* sodium selenide in P-3m1: DFT (PBEsol) lowest zone-center optical phonon frequency (negative if imaginary) 90.51 cm-1
* Al2IrRu2Ti in Cmmm: DFT (PBEsol) lowest zone-center optical phonon frequency (negative if imaginary) 121.5 cm-1
* BeHgS4Zn2 in I-42m: PET-OMat-S (machine-learned potential) lowest zone-center optical phonon frequency (negative if imaginary) 62.38 cm-1
* Al2C in P63/mmc: DFT (r2SCAN) lowest zone-center optical phonon frequency (negative if imaginary) 88.91 cm-1
* WC-type ZrS in P-6m2: HISS lowest zone-center optical phonon frequency (negative if imaginary) 329.7 cm-1
* As4BeCdSi2 in I-4: DFT (PBEsol) lowest zone-center optical phonon frequency (negative if imaginary) 70.66 cm-1
* Au5Ag in P4/mmm, on the lattice of Au5Cu: MACE-MPA-0 (machine-learned potential) lowest zone-center optical phonon frequency (negative if imaginary) 45.70 cm-1
* ZnSc2O in R3m: DFT (r2SCAN) lowest zone-center optical phonon frequency (negative if imaginary) 115.4 cm-1
* AsInS in P2_1/m: BEEF-vdW lowest zone-center optical phonon frequency (negative if imaginary) 43.73 cm-1
* germanium selenide in R-3m, [1-100]–[11-20] shear strain: +3.6%: r²SCAN+rVV10 lowest zone-center optical phonon frequency (negative if imaginary) 66.47 cm-1
* ordered Mg0.5Zn0.5Se in P3m1: DFT (PBEsol) lowest zone-center optical phonon frequency (negative if imaginary) 49.12 cm-1, average high-frequency dielectric constant 5.978, orientationally averaged refractive index in the long-wavelength limit 2.445
* NiAs-type RhBi in P63/mmc: DFT (r2SCAN) lowest zone-center optical phonon frequency (negative if imaginary) 97.21 cm-1